DFT results

WMoS3Se, 2D sheet, in-plane uniaxial ε = -1%, ⊥ shortest lattice translation by HSE06 => in-plane strain perpendicular to the loading direction 0.233 %